Computed values

formula & space group & method & result \\
\hline
InScO3 & R3c & DFT-PBE & cell volume (hexagonal axes) 378.9 Å³; number of atoms in the cell 30 \\
AgOSeY & I4₁md & DFT-PBEsol & cell volume 298.1 Å³; number of formula units Z 4 \\
Pd₆SiZn₅ & Immm & DFT (r2SCAN) & cell volume (24 atoms) 333.4 Å³ \\
KLaSe₂ & R-3m & DFT (r2SCAN) & cell volume (hexagonal axes, 12 atoms) 389.0 Å³ \\